crystal, space group, system, method, highest power factor over relaxation time (300 K) [×10¹⁰ W/(m K² s)], highest power factor over relaxation time (600 K) [×10¹⁰ W/(m K² s)], highest power factor over relaxation time (900 K) [×10¹⁰ W/(m K² s)]
Ba2SrWO6, #148, conduction-band electrons, HSE06 + spin-orbit coupling, 14, 35, 50
ZrRu3C, #221, valence-band holes, HSE06 + spin-orbit coupling, 0.017, 0.072, 0.15